{"compound": "PaSc₃Os₄ (101) surface", "space_group": "P4/mmm", "method": "r2SCAN", "specific surface energy [J/m^2]": 2.21}
{"compound": "Ca₃MoO₆ (11-1) surface", "space_group": "P2₁/c", "method": "r2SCAN", "specific surface energy [J/m^2]": 1.09}
{"compound": "MgPt₂Al (100) surface", "space_group": "I4/mmm", "system": "8.2 Å thick film", "method": "PET-OMat-S (machine-learned potential)", "specific surface energy [J/m^2]": 1.28}
{"compound": "SrMgSi", "space_group": "Pnma", "system": "(100) surface", "method": "r2SCAN", "specific surface energy [J/m^2]": 0.81}
{"compound": "Mn12Fe17", "space_group": "I-43m", "system": "(100) surface", "method": "r2SCAN", "specific surface energy [J/m^2]": 1.98}
{"compound": "ThAl₂Ge₂ (0001) surface", "space_group": "P-3m1", "method": "r2SCAN", "specific surface energy [J/m^2]": 0.68}
{"compound": "PtP₄F₁₂ (411) surface", "space_group": "I-43m", "method": "r2SCAN+rVV10", "specific surface energy [J/m^2]": 0.12}
{"compound": "ZrCu₂Zn (110) surface", "space_group": "Fm-3m", "system": "outermost layer ZrCu₂Zn, subsurface ZrCu₂Zn", "method": "r2SCAN", "specific surface energy [J/m^2]": 1.82}
{"compound": "Ca4IrGa", "space_group": "C2/c", "system": "(110) surface, ending in CaGa over Ca", "method": "r2SCAN", "specific surface energy [J/m^2]": 0.67}
{"compound": "Ca2HfSnN4", "space_group": "P2/m", "system": "(111) surface, ending in 2 N over Ca2HfSn", "method": "r2SCAN", "specific surface energy [J/m^2]": 1.03}
{"compound": "PdNi₅ (10-10) surface", "space_group": "P-3m1", "system": "8.8 Å thick film", "method": "r2SCAN", "specific surface energy [J/m^2]": 2.04}
{"compound": "ScNbB₄ (001) surface", "space_group": "Immm", "method": "r2SCAN", "specific surface energy [J/m^2]": 3.79}
{"compound": "Hf3TaO", "space_group": "Pm-3m", "system": "(100) surface", "method": "r2SCAN", "specific surface energy [J/m^2]": 1.95}
{"compound": "TiRhIrZn (100) surface", "space_group": "F-43m", "system": "outermost layer half a layer of TiZn, subsurface RhIr", "method": "r2SCAN", "specific surface energy [J/m^2]": 2.83}
{"compound": "Hf₂MoZn₂ (100) surface", "space_group": "Cmmm", "system": "5.4 Å thick film", "method": "PET-MAD-S 1.6 (machine-learned potential)", "specific surface energy [J/m^2]": 2.01}
{"compound": "InHf₄S₈ (210) surface", "space_group": "F-43m", "method": "r2SCAN", "specific surface energy [J/m^2]": 0.48}
{"compound": "K₂SnSe₃ (101) surface", "space_group": "P-1", "method": "r2SCAN", "specific surface energy [J/m^2]": 0.14}
{"compound": "pseudolyonsite (copper(II) orthovanadate)", "system": "(010)-oriented surface, outermost layer O (out of CuO), subsurface Cu (out of CuO), O, V, CuO₄, V, O and CuO", "method": "r2SCAN", "specific surface energy [J/m^2]": 0.88}
{"compound": "Bi₃SbS₆ (10-1) surface", "space_group": "P2₁/m", "method": "r2SCAN+rVV10", "specific surface energy [J/m^2]": 0.34}
{"compound": "AlTiN₂ (110) surface", "space_group": "P4/mmm", "method": "r2SCAN", "specific surface energy [J/m^2]": 1.42}
{"compound": "TmCoSi2", "space_group": "Cmcm", "system": "(001) surface, no spin", "method": "r2SCAN", "specific surface energy [J/m^2]": 1.61}
{"compound": "HfMnAu₄ (101) surface", "space_group": "P4/mmm", "system": "9.6 Å thick film", "method": "BLYP", "remark": "doubtful: it includes the strain energy of another functional's geometry", "specific surface energy [J/m^2]": 1.22}
{"compound": "Gd2Co2Al", "space_group": "Immm", "system": "(001) surface", "method": "r2SCAN", "specific surface energy [J/m^2]": 1.05}
{"compound": "AgPb₃ (001) surface", "space_group": "P4/mmm", "method": "r2SCAN+rVV10", "specific surface energy [J/m^2]": 0.57}
{"compound": "Ti₈C₄N₃ (010) surface", "space_group": "C2/m", "method": "r2SCAN", "specific surface energy [J/m^2]": 1.77}
{"compound": "LaIrPtAl₂ (100) surface", "space_group": "P4/nmm", "system": "outermost layer LaIrPtAl₂, subsurface LaIrPtAl₂", "method": "r2SCAN", "specific surface energy [J/m^2]": 1.58}
{"compound": "V4SiSb2", "space_group": "I4/mcm", "system": "(100) surface, ending in half a plane of Sb over V, half a plane of Sb and V", "method": "r2SCAN", "specific surface energy [J/m^2]": 1.85}
{"compound": "MgGa₂SiAs₄ (101) surface", "space_group": "P222₁", "method": "r2SCAN+rVV10", "specific surface energy [J/m^2]": 0.81}
{"compound": "SrPd₂Si₂ (100) surface", "space_group": "I4/mmm", "system": "8.5 Å thick film", "method": "AM05", "remark": "doubtful: it includes the strain energy of another functional's geometry", "specific surface energy [J/m^2]": 1.20}
{"compound": "Ag2Cd2InV3O12", "space_group": "Cc", "system": "(120) surface", "method": "r2SCAN", "specific surface energy [J/m^2]": 0.71}
{"compound": "FeNi₄Pt₄ (211) surface", "space_group": "I4/mmm", "method": "r2SCAN", "specific surface energy [J/m^2]": 2.21}
{"compound": "PrNi₅Sn (10-13) surface", "space_group": "P6₃/mmc", "method": "r2SCAN", "specific surface energy [J/m^2]": 1.66}